We ran r2SCAN on the Fe1 Pt3(1 0 0) surface (I4/mmm) (3.9 Å thick layer) and found that its nearest-neighbor distance averaged over all atoms is 2.573 angstrom, its vertical distance between the film's topmost and bottommost nuclei is 1.866 angstrom and its minimum distance between any two atoms is 2.565 angstrom.
When the (100) surface of AlB5N6 (C2) (4.0 Å film) is calculated with HSE06, the nearest-neighbor distance averaged over all atoms is 1.514 angstrom, the vertical distance between the film's topmost and bottommost nuclei is 2.902 angstrom and the minimum distance between any two atoms is 1.475 angstrom.
When a 2D slab of I2 N2 S1 (P21/c) (layer count 1) is calculated with r2SCAN+D3(BJ), the nearest-neighbor distance averaged over all atoms is 1.753 angstrom, the vertical distance between the top and bottom atoms is 0.026 angstrom, the unit-cell parameter a is 12.68 angstrom and the b is 12.68 angstrom.
We ran HSE06 on the Mg1 Pb1 S2(11-20) surface (R-3m) (9.7 Å thick layer) and found that its nearest-neighbor distance averaged over all atoms is 2.584 angstrom, its vertical distance between the film's topmost and bottommost nuclei is 8.128 angstrom and its minimum distance between any two atoms is 2.486 angstrom.
When Al3PSb2 (I-4m2) (-4.5% biaxial strain in the (001) plane, other dimensions held) is calculated with r2SCAN, the nearest-neighbor distance averaged over all atoms is 2.466 angstrom, the d_min(Al–first shell) is 2.369 angstrom and the longest Al–neighbour distance in the first coordination sphere is 2.567 angstrom.
We ran r2SCAN on CdTiVO4 (Cm) (on the lattice of MnTiVO4) and found that its nearest-neighbor distance averaged over all atoms is 1.972 angstrom and its mean bond length between the Cd site and its 3 nearest neighbours is 2.064 angstrom.
When a (11-20) slab of K1 P1 Zn1 (about 8 Å thick, with rubidium in place of the outermost potassium) is calculated with PBEsol, the nearest-neighbor distance averaged over all atoms is 2.552 angstrom, the vertical distance between the top and bottom atoms is 7.107 angstrom and the nearest-neighbor distance between a substituted site and the rest of the film is 3.347 angstrom.
When Ba1 O9 Si4 (C2) (fixed PbSi4O9 cell) is calculated with r2SCAN, the nearest-neighbor distance averaged over all atoms is 1.701 angstrom and the mean bond length between the Ba site and its 7 nearest neighbours is 2.659 angstrom.
When W5Co (Cmmm) (-2.25% uniaxial strain along [100], other dimensions held) is calculated with PBEsol, the nearest-neighbor distance averaged over all atoms is 2.647 angstrom, the d_min(Co–first shell) is 2.650 angstrom and the longest Co–neighbour distance in the first coordination sphere is 2.657 angstrom.
When a 2D slab of Pt1 Se1 Te1 (P-3m1) (layer count 1) is calculated with rev-vdW-DF2, the nearest-neighbor distance averaged over all atoms is 2.616 angstrom, the vertical distance between the top and bottom atoms is 8.158 angstrom and the unit-cell parameter a is 3.904 angstrom.
We ran PBEsol on Fe2 Ni3 Pt1 V2 (I4mm) (fixed Mn2Fe2PtNi3 cell) and found that its nearest-neighbor distance averaged over all atoms is 2.480 angstrom and its mean bond length between the V site and its 12 nearest neighbours is 2.539 angstrom.
When the Cr3 V1(0 0 1) surface (Cmcm) (4.0 Å thick layer) is calculated with r2SCAN, the nearest-neighbor distance averaged over all atoms is 2.275 angstrom, the vertical distance between the film's topmost and bottommost nuclei is 2.014 angstrom and the minimum distance between any two atoms is 2.237 angstrom.
When Al1 Pt1 (Pm-3m) (fixed PtCu cell) is calculated with r2SCAN, the nearest-neighbor distance averaged over all atoms is 2.591 angstrom and the mean bond length between the Al site and its 8 nearest neighbours is 2.591 angstrom.
When Ga4PAs2Sb (R3m) (on the lattice of In4PAs2Sb) is calculated with r2SCAN, the nearest-neighbor distance averaged over all atoms is 2.619 angstrom and the mean bond length between the Ga site and its 4 nearest neighbours is 2.674 angstrom.
We ran PBEsol on the Mg1 Sr5(10-10) surface (R32) (4.0 Å thick layer) and found that its nearest-neighbor distance averaged over all atoms is 3.824 angstrom, its vertical distance between the film's topmost and bottommost nuclei is 2.556 angstrom and its minimum distance between any two atoms is 3.652 angstrom.
We ran PBEsol on Rb2MnBr4 (I4/mmm) (on the lattice of Rb2MnCl4) and found that its nearest-neighbor distance averaged over all atoms is 2.710 angstrom and its avg. 1NN shell distance (Br site) is 2.535 angstrom.
We ran r2SCAN on Hg3 In2 Mg3 Tl1 Y3 (Imm2) (applied [010]–[001] shear of +0.75%) and found that its nearest-neighbor distance averaged over all atoms is 3.100 angstrom, its d_min(Mg–first shell) is 3.067 angstrom and its longest Mg–neighbour distance in the first coordination sphere is 3.192 angstrom.
When As5 B1 Ga3 In1 (R3m) (fixed InGa3BP5 cell) is calculated with r2SCAN, the nearest-neighbor distance averaged over all atoms is 2.277 angstrom and the avg. 1NN shell distance (As site) is 2.339 angstrom.
When Se8 Sr6 Zr1 (Fm-3m) (fixed Ca6ZrSe8 cell) is calculated with r2SCAN, the nearest-neighbor distance averaged over all atoms is 2.834 angstrom and the mean bond length between the Sr site and its 6 nearest neighbours is 2.951 angstrom.
We ran PBEsol on a (001) slab of Au2 Cu2 Pd1 Zn2 (thickness t ≈ 12 Å (ordered-cell indices), Ag substitution at the outermost Au sites) and found that its nearest-neighbor distance averaged over all atoms is 2.607 angstrom, its vertical distance between the top and bottom atoms is 11.47 angstrom and its nearest-neighbor distance between a substituted site and the rest of the film is 2.682 angstrom.
We ran r2SCAN on As4 Nb3 Ta1 (Cm) (fixed TaNb3P4 cell) and found that its nearest-neighbor distance averaged over all atoms is 2.538 angstrom and its mean bond length between the As site and its 6 nearest neighbours is 2.539 angstrom.
We ran r2SCAN on Cu2 Ge1 Sb2 Sr1 (P-3m1) (+2% (0001) biaxial strain, out-of-plane dimension fixed) and found that its nearest-neighbor distance averaged over all atoms is 2.871 angstrom, its d_min(Sr–first shell) is 3.391 angstrom and its longest Sr–neighbour distance in the first coordination sphere is 3.837 angstrom.
We ran PBEsol on a (110) slab of Cr1 Ta3 (about 9 Å thick, with tungsten in place of the outermost chromium) and found that its nearest-neighbor distance averaged over all atoms is 2.693 angstrom, its vertical distance between the top and bottom atoms is 6.683 angstrom and its nearest-neighbor distance between a substituted site and the rest of the film is 2.679 angstrom.
When Sr2PtSe (R-3m) (on the lattice of Ba2PtSe) is calculated with r2SCAN, the nearest-neighbor distance averaged over all atoms is 3.257 angstrom and the mean bond length between the Sr site and its 6 nearest neighbours is 3.262 angstrom.